Q: What does DFT (r2SCAN) give for Ti3PO (Cmcm, orthorhombic)?
A: The mean Bader charge (Ti) is 1.18 e, the mean Bader charge (P) is -2.07 e and the mean Bader charge (O) is -1.48 e.

Q: What does DFT (r2SCAN) give for intermetallic Nb6Mn5Ru (Immm, orthorhombic)?
A: The mean Bader charge (Nb) is 0.82 e, the mean Bader charge (Mn) is -0.68 e and the mean Bader charge (Ru) is -1.49 e.

Q: What does DFT (r2SCAN) give for Y4CoZn (C2/c)?
A: The mean Bader charge (Y) is 1.13 e, the mean Bader charge (Co) is -2.33 e and the mean Bader charge (Zn) is -2.20 e.

Task: estimate the DFT (r2SCAN) result for Li2PbSiSe3S (Cm, monoclinic).
Answer: mean Bader charge (Li) 0.89 e, mean Bader charge (Pb) 1.06 e, mean Bader charge (Si) 2.38 e, mean Bader charge (Se) -1.27 e and mean Bader charge (S) -1.41 e

Task: estimate the DFT (r2SCAN) result for BaVSeS2 (Amm2, orthorhombic).
Answer: mean Bader charge (Ba) 1.55 e, mean Bader charge (V) 1.53 e, mean Bader charge (Se) -0.97 e and mean Bader charge (S) -1.06 e

Q: What does r2SCAN+U give for the rubidium magnesium plutonium oxide Rb2MgPu3O12 (P-1, triclinic)?
A: The mean Bader charge (Rb) is 0.93 e, the mean Bader charge (Mg) is 1.78 e, the mean Bader charge (Pu) is 2.77 e and the mean Bader charge (O) is -1.00 e.

Task: estimate the DFT (r2SCAN) result for intermetallic BaCu (Pnma, orthorhombic).
Answer: mean Bader charge (Ba) 0.97 e and mean Bader charge (Cu) -0.97 e

Q: What does DFT (r2SCAN) give for the yttrium zinc oxide Y2ZnO4 (Fd-3m, cubic)?
A: The mean Bader charge (Y) is 2.16 e, the mean Bader charge (Zn) is 1.33 e and the mean Bader charge (O) is -1.41 e.

Q: What does DFT (r2SCAN) give for the samarium silver arsenide SmAgAs2 (P4/nmm, tetragonal)?
A: The mean Bader charge (Sm) is 1.65 e, the mean Bader charge (Ag) is 0.02 e and the mean Bader charge (As) is -0.83 e.

Task: estimate the DFT (r2SCAN) result for Be2Am2SiO7 (P-421m, tetragonal).
Answer: mean Bader charge (Be) 1.76 e, mean Bader charge (Am) 2.14 e, mean Bader charge (Si) 3.32 e and mean Bader charge (O) -1.59 e

Q: What does DFT (r2SCAN) give for NiSbAs (Pmn21, orthorhombic)?
A: The mean Bader charge (Ni) is -0.10 e, the mean Bader charge (Sb) is 0.35 e and the mean Bader charge (As) is -0.25 e.

Q: What does DFT (r2SCAN) give for intermetallic TiNbMo6 (Amm2, orthorhombic)?
A: The mean Bader charge (Ti) is 1.19 e, the mean Bader charge (Nb) is 0.58 e and the mean Bader charge (Mo) is -0.30 e.